Calculated properties

- LiInCr4S8 (F-43m): r²SCAN Curie temperature T_C 82 K, magnetic transition temperature from mean-field theory (MFT) 188 K, paramagnetic Curie temperature θ_p 188 K, magnon bandwidth 53 meV, spin stiffness D 20 meV Å², exchange stiffness constant A_ex 0.36 pJ/m